Simulation summary

FePtSb in F-43m | PBE | site magnetic moment (max.): 3.24 μ_B | magnetization: 0.00 T | energy change from FM to the most stable non-FM ordering: -108 meV per magnetic atom